Computed values

At the r2SCAN shifted to the HSE06 gap level, Ag3SbO4 (P4_122, no. 91) shows a refractive index n (λ → ∞) of 2.32, an optical dielectric constant of 5.38, a refractive index at 589 nm of 2.59, a double refraction at long wavelengths of 0.011, a birefringence Δn at 589 nm of 0.123 and a photon energy at which the direct absorption coefficient reaches 1 μm⁻¹ of 1.58 eV.

At the r2SCAN+rVV10 with HSE06 band edges level, N on Te's site in CuGa3As2Te2 (P-4m2) (in the growth that favours it most) shows an E_form at the VBM (q = 0) of 2.42 eV and an E_form at the VBM (q = -1) of 2.46 eV.

According to SOGGA, Au7Cu2In2 (Immm, no. 71) has a theoretical bandgap of 0.0 eV.

According to r2SCAN+rVV10, RbNaAgAs (P2_1/m, no. 11) has an electron density-of-states effective mass of 0.44 mₑ, an effective density of states in the conduction band at 300 K of 7.4e+18 cm⁻³, an energy difference between the first and second conduction bands of 0.30 eV, a hole mass of 1.2 mₑ, an effective hole mass for density of states calculations of 1.3 mₑ and a NV (300 K) of 3.8e+19 cm⁻³.

According to DFT-LDA, Sb2Se3 (P21/m) (remark: doubtful: it relaxed to a cell whose proportions differ from the given one's by over 8%) has a formation energy per atom of -0.2 eV per atom. In experiments on Sb2Se3 (Pnma), the formation enthalpy is -127.7 kJ/mol, or -0.2647 eV/atom (298 K).

At the r2SCAN meta-GGA level, Mg on Al's site next to Zr on Al's site in wurtzite AlN (P63mc) shows an association energy (> 0 is attractive) for Mg_{Al}[0] + Zr_{Al}[+1] → (Mg_{Al}-Zr_{Al})[+1] of 0.19 eV, an association energy (> 0 is attractive) for Mg_{Al}[−1] + Zr_{Al}[+1] → (Mg_{Al}-Zr_{Al})[0] of 0.62 eV and an association energy (> 0 is attractive) for Mg_{Al}[−1] + Zr_{Al}[0] → (Mg_{Al}-Zr_{Al})[−1] of 0.16 eV.

According to GGA-PBEsol, TaV2C2 (P6_3/mmc, no. 194) has a density of electronic states g(E) within roughly 0.2 eV on either side of the Fermi level of 0.751 states/eV per atom.

At the r2SCAN meta-GGA level, NbV6Mo12 (P-1) shows an electron occupation of the 4d subshell per niobium atom of 4.3, an occupied Nb 4d band centre relative to EF of -2.21 eV, an electron occupation of the 3d subshell per vanadium atom of 3.8, an occupied V 3d band centre relative to EF of -1.67 eV, an electron occupation of the 4d subshell per molybdenum atom of 5.3 and an occupied Mo 4d band centre relative to EF of -2.49 eV.